DFT (PBEsol) run on AlIn₃P₃Sb (R3m) finished: cell volume (hexagonal axes) = 626.2 Å³, number of formula units Z = 3
DFT (PBEsol) run on AgLiO (P4/mmm) finished: cell volume (Z = 1) = 35.63 Å³
r²SCAN+rVV10 run on Ga₂SSi (I4̄2d) finished: cell volume (16 atoms) = 340.6 Å³, volume per atom = 21.29 Å³
DFT (PBEsol) run on RhTe (Fm3̄m) finished: cell volume (Z = 4) = 156.7 Å³, volume per atom = 19.59 Å³
PET-OMat-S+D3(BJ) (machine-learned potential) run on GeO₈Sn₃ (P4̄m2) finished: cell volume (12 atoms) = 158.2 Å³, volume per atom = 13.18 Å³
r2SCAN meta-GGA run on HoPt₂Si₂ (I4/mmm) finished: cell volume = 169.5 Å³, number of atoms in the cell = 10
HSE06 hybrid DFT run on CoLi₂O₁₂P₄ (P2/c) finished: cell volume (Z = 2) = 520.2 Å³, volume per atom = 13.69 Å³
HSEsol run on Na₂O₆TiU (P2₁/c) finished: cell volume (Z = 2) = 237.0 Å³
DFT (PBEsol) run on Ge₂Pt₅Ru₂Si₂ (P3m1) finished: cell volume = 169.0 Å³, number of formula units Z = 1
MACE-MPA-0 (machine-learned potential) run on CsH₆KRbSc (F4̄3m) finished: cell volume (40 atoms) = 797.2 Å³, volume per atom = 19.93 Å³
r²SCAN+rVV10 run on Br₄Cs₂I₂Te (I4/mmm) finished: cell volume (18 atoms) = 697.5 Å³
MACE-MPA-0 (machine-learned potential) run on BaSrBi (Imm2) finished: cell volume = 511.4 Å³, number of formula units Z = 4
optB88-vdW run on MgO₂Sn (Imma) finished: cell volume = 283.2 Å³, number of atoms in the cell = 16
PET-OMAD-S (machine-learned potential) run on Ba₅Ga₅Ge (P6̄m2) finished: cell volume = 316.6 Å³, number of atoms in the cell = 11, volume per atom = 28.78 Å³
DFT (PBEsol) run on VNi4Si3 (P4/mmm) finished: cell volume = 88.69 Å³, number of formula units Z = 1
DFT (PBEsol) run on CdCu₂S₂Se₂Si (Fmm2) finished: cell volume = 646.8 Å³, number of formula units Z = 4
r2SCAN meta-GGA run on AgNiSn₆ (R3̄) finished: cell volume (hexagonal axes) = 582.2 Å³, number of formula units Z = 3, volume per atom = 24.26 Å³
r2SCAN meta-GGA run on CoNi₄Sc₄Si (P4/m) finished: cell volume = 145.8 Å³, number of atoms in the cell = 10
DFT-LDA run on GaGeSe (C2/m) finished: cell volume = 279.3 Å³, number of atoms in the cell = 12
r2SCAN meta-GGA run on AlCaN₃Si (Cc) finished: cell volume = 280.6 Å³, number of atoms in the cell = 24
PBE+U run on Cs₂CuO₄V (Cmc2₁) finished: cell volume = 675.8 Å³, number of atoms in the cell = 32, volume per atom = 21.12 Å³
mBEEF run on Al₇GaSr₂ (P4̄m2) finished: cell volume = 220.6 Å³, number of atoms in the cell = 10
HSE12 run on U2SbN2 (P-3m1) finished: cell volume (Z = 1) = 95.15 Å³
DFT (PBE) run on delta-WN (P-6m2) finished: cell volume (Z = 1) = 20.63 Å³, volume per atom = 10.32 Å³